Calculated properties

SOGGA run on Hf8Zn11GaAl12 (Fmmm) (remark: doubtful: the average over energy may be far from the value at the Fermi level itself, and can even change the other way) finished: density of states within about 0.4 eV of the Fermi level = 0.281 states/eV per atom
r²SCAN+rVV10 run on AlBaBO4 (Cm) finished: formation energy = -3.13 eV per atom
DD-r²SCANH with spin-orbit coupling run on Mo4K5AsO16 (P-1) finished: computed band gap = 6.06 eV
r²SCAN run on Sn2ZnSr (P21/m) finished: elastic constant (C46) = 5.3 GPa
r²SCAN+U run on NbCu2SmSr2O8 (I4/mcm) (remark: 4f levels left out) finished: energy above hull = 0.0 meV/atom, density = 6.39 g/cm³, net moment without 4f moments = 0.00 μB per formula unit
r²SCAN with HSE06 band edges run on Ca3Al3NbSi2O14 (P321), B on Si's site finished: transition level above valence band (0/-1) = 1.93 eV, transition level below conduction band (0/-1) = 3.66 eV
r²SCAN run on Rh5Y4La (P4/mmm) finished: mean Bader basin volume (La) = 20.5 Å³, mean Bader basin volume (Y) = 14.6 Å³, mean Bader basin volume (Rh) = 25.3 Å³
r²SCAN run on Pt3Cr(0001) surface (P63/mmc), 11.2 Å thick finished: net magnetic moment = 0.79 μB per atom
r²SCAN run on SnNi2Sc2 (Immm) finished: states at Fermi level with spin-orbit coupling = 0.61 per eV per atom
r²SCAN+U run on La15Ni8O32 (Cm) finished: mean Bader basin volume (La) = 18.0 Å³, mean Bader basin volume (Ni) = 7.8 Å³, mean Bader basin volume (O) = 12.8 Å³
HSE06 run on Bi2Ba2O5 (P21/c), Sn_Bi defect finished: transition level above valence band (+1/-1) = 1.87 eV, transition level below conduction band (+1/-1) = 1.14 eV
r²SCAN run on FeNb2P (P21/m) finished: states at the Fermi level = 0.45 per eV per atom
r²SCAN run on RhBaSi (P4/nmm) finished: formation energy = -0.85 eV per atom
r²SCAN run on MnNaAs (P4/nmm) finished: elastic constant (C11) = 95.0 GPa, elastic constant (C12) = 6.3 GPa, elastic constant (C13) = 22.3 GPa, elastic constant (C33) = 72.3 GPa, elastic constant (C44) = 23.6 GPa, elastic constant (C66) = 28.0 GPa
PBEsol run on Zr2AlN (R-3m) finished: formation energy = -1.17 eV per atom
r²SCAN shifted to the HSE06 gap run on Pb2K2O3 (I213) finished: refractive index at long wavelengths = 2.17, electronic permittivity = 4.70, refractive index at 589 nm = 2.37, onset of direct absorption at 1 per μm = 2.46 eV, computed onset above band gap = 0.12 eV, onset of direct absorption at 10 per μm = 3.16 eV
DD-PBE0 run on TaRb2FrO4 (I-42m), (001) in-plane biaxial strain of -2% finished: computed smallest direct gap = 6.604 eV
r²SCAN + spin-orbit coupling run on Li2TeO4 (P4122), electrons finished: Seebeck coefficient at 600 K (doping 1e+18 per cm³) = -525 μV/K, Seebeck coefficient at 600 K (doping 1e+19 per cm³) = -328 μV/K, Seebeck coefficient at 600 K (doping 1e+20 per cm³) = -149 μV/K, Seebeck coefficient at 600 K (doping 1e+21 per cm³) = -40 μV/K
r²SCAN+rVV10 run on Ta2C(0001) [P-3m1]/CdS(111)A [F-43m] junction finished: shortest distance across = 2.44 Å, interface dipole = 1.09 eV
r²SCAN run on alpha-ZrSi finished: resistivity at 300 K (a) = 20 μΩ cm, resistivity at 300 K (b) = 20 μΩ cm, resistivity at 300 K (c) = 19 μΩ cm [experimental value: resistivity = 49.4 μΩ cm (B27)]
r²SCAN with HSE06 band edges run on Hf3GeO8 (P-43m), Nb_Hf defect finished: emission width at 300 K (hole capture at charge 0) = 0.58 eV
r²SCAN+rVV10 run on AlInS2 (R-3m) (remark: doubtful: it includes the strain energy of another functional's geometry) finished: formation energy = -0.92 eV per atom
r²SCAN run on LaSb2O6 (P-31m) finished: nearest neighbours (Sb–O) = 2.06 Å, nearest neighbours (La–O) = 2.49 Å
PBE0 run on α-quartz GeO2 (P3121), V_Ge-F_O associate (remark: F_O–v_Ge can rearrange into a lower defect) finished: transition level above valence band (0/-1) = 3.41 eV